DFT results

ScMgZrTi (P4mm) by DFT-r2SCAN => resistivity times mean free path along worst axis 41.9 ×10⁻¹⁶ Ω m²
YTiIr (P4/nmm) by DFT-r2SCAN => resistivity times mean free path along worst axis 14.3 ×10⁻¹⁶ Ω m²
Hf2CrPd (P4/mmm) by DFT-r2SCAN => resistivity times mean free path along worst axis 11.4 ×10⁻¹⁶ Ω m², spin polarisation of current 9 %
PdBe12 (I4/mmm) by DFT-r2SCAN => resistivity times mean free path along worst axis 25.0 ×10⁻¹⁶ Ω m²
Ba2RhAs (Amm2) by r2SCAN+rVV10 => resistivity times mean free path along worst axis 212 ×10⁻¹⁶ Ω m²
CaCu3Al2 (Cmcm) by DFT-r2SCAN => resistivity times mean free path along worst axis 17.7 ×10⁻¹⁶ Ω m²
Sr2Pd4In3 (Cmce) by DFT-r2SCAN => resistivity times mean free path along worst axis 22.5 ×10⁻¹⁶ Ω m²
Mg4RhIrSi2 (P-6m2) by DFT-r2SCAN => resistivity times mean free path along worst axis 431 ×10⁻¹⁶ Ω m²
MgIr2Si2 (P4/nmm) by DFT-r2SCAN => resistivity times mean free path along worst axis 37.4 ×10⁻¹⁶ Ω m²
Co2Rh3Pt4 (C2/m) by DFT-r2SCAN => resistivity times mean free path along worst axis 11.7 ×10⁻¹⁶ Ω m², spin polarisation of current -6 %
TaFe2Pt (I-4m2) by DFT-r2SCAN => resistivity times mean free path along worst axis 12.1 ×10⁻¹⁶ Ω m², spin polarisation of current 1 %
YCo2Zn10 (Fmmm) by DFT-r2SCAN => resistivity times mean free path along worst axis 18.3 ×10⁻¹⁶ Ω m², spin polarisation of current 41 %
Y3MgGa (Cmcm) by DFT-r2SCAN => resistivity times mean free path along worst axis 64.6 ×10⁻¹⁶ Ω m²
SrNi4Ge2 (I4/mcm) by DFT-r2SCAN => resistivity times mean free path along worst axis 18.0 ×10⁻¹⁶ Ω m²
Sc4RhPd2Ag (R-3m) by DFT-r2SCAN => resistivity times mean free path along worst axis 12.1 ×10⁻¹⁶ Ω m²
Ba2Au3Bi5 (Ibam) by r2SCAN+rVV10 => resistivity times mean free path along worst axis 53.5 ×10⁻¹⁶ Ω m²
WMn2B (Cmcm) by DFT-r2SCAN => resistivity times mean free path along worst axis 30.0 ×10⁻¹⁶ Ω m²
Sr2Pt3InSi4 (P-4m2) by DFT-r2SCAN => resistivity times mean free path along worst axis 23.4 ×10⁻¹⁶ Ω m²
Hf3V8In (R3m) by DFT-r2SCAN => resistivity times mean free path along worst axis 23.8 ×10⁻¹⁶ Ω m², spin polarisation of current 0.0 %
Zr2Ti4N3S3 (C2/c) by DFT-r2SCAN => resistivity times mean free path along worst axis 25.3 ×10⁻¹⁶ Ω m²
Y3IrGa3 (C2/m) by DFT-r2SCAN => resistivity times mean free path along worst axis 59.9 ×10⁻¹⁶ Ω m²
Ba2PdGa7 (P-4m2) by DFT-r2SCAN => resistivity times mean free path along worst axis 29.4 ×10⁻¹⁶ Ω m²
LaNiCuAl (R3m) by DFT-r2SCAN => resistivity times mean free path along worst axis 23.8 ×10⁻¹⁶ Ω m²
Ca2Zn4AlGe3 (P-4m2) by DFT-r2SCAN => resistivity times mean free path along worst axis 163 ×10⁻¹⁶ Ω m²